Simulation summary

When ZrVSi (I4/mmm) is calculated with r²SCAN, the net magnetic moment is 0.00 μB per formula unit.
We ran r²SCAN+rVV10 on KPS4Sr (Pnma) and found that its magnetic moment per formula unit is 0.00 μB.
We ran r²SCAN on MgNi2B2 (Cmmm) and found that its magnetic moment per formula unit is 0.00 μB.
When K3PuSe6Y2 (C2/m) is calculated with r²SCAN+rVV10, the total magnetic moment is 5.00 μB/formula unit.
We ran r²SCAN on Sc3MnNi8 (R3m) and found that its magnetic moment is 5.41 μB per formula unit.
We ran PBEsol on HfRuN2 (P4/mmm) and found that its magnetic moment is 0.45 μB per formula unit.
We ran r²SCAN on AlCuPt3 (Cmcm) and found that its total magnetic moment is 0.00 μB per formula unit.
We ran r²SCAN on ThCr2Si2-type Co2LaP2 (I4/mmm) (remark: the magnetic order is undecided) and found that its magnetic moment is 0.00 μB/formula unit.
When Fe3IrN (Pm-3m) is calculated with HSE12s, the total magnetic moment is 10.73 μB per formula unit.
When Nb2ZnZr2 (I4/mmm) is calculated with PBEsol, the total magnetic moment is 0.00 μB/formula unit.
When MgSn2O5 (Cmcm) is calculated with HSE06, the net magnetic moment per f.u. is 0.00 Bohr magnetons.
When La3SbTe3 (P213) is calculated with PBEsol, the net moment is 0.00 μB/formula unit.
When Ag2MoNi4Ti (P-4m2) is calculated with HSE06 (remark: another spin order may be lower), the net moment is 4.23 μB/formula unit.
When ClCo4Na6O9 (Cm) is calculated with r²SCAN+U, the net moment is 0.34 μB/formula unit.
When CaCrOTe (Pmn2_1) is calculated with AM05, the total magnetization is 0.18 μB per formula unit.
When AuCo (P4/mmm) is calculated with r²SCAN (remark: another spin order may be lower), the net magnetic moment is 1.99 μB per formula unit.
We ran r²SCAN on LuMnOP (P4/nmm) and found that its total spin moment is 0.00 μB/formula unit.
When GaLaO5Tc (Pbam) is calculated with r²SCAN, the total spin moment is 0.00 μB/formula unit.
When Li2InPb (P4/mmm) is calculated with r²SCAN, the magnetic moment per formula unit is 0.00 μB.
We ran r²SCAN on Au4Pt2Ra2Th (P-3m1) and found that its net magnetic moment is 0.00 μB/formula unit.
We ran r²SCAN on Ni9Si4Y (I4/mcm) and found that its magnetic moment per formula unit is 0.00 μB.
We ran r²SCAN+U on NaVO2 (R-3m) and found that its net magnetic moment per f.u. is 0.00 Bohr magnetons.
When CsGdMo2O8 (Pccm) is calculated with PBE+U (remark: other calculations of this phase find no net moment), the total magnetic moment per formula unit is 7.00 μB.
When Cu5Sr (P6/mmm) is calculated with PBE, the total magnetic moment is 0.00 μB per formula unit.